Computed values

Pd2TeSe6 (P-31m); r²SCAN+rVV10; ΔHf: -0.19 eV/atom
LaZn2Sb2 (P-3m1); r²SCAN+rVV10; ΔHf: -0.58 eV/atom
Sr₂PdCuIn₄ (Amm2, no. 38); r²SCAN; ΔHf: -0.55 eV/atom
ZrTaSe₄ (P2/m, no. 10); r²SCAN+rVV10; ΔHf: -1.21 eV/atom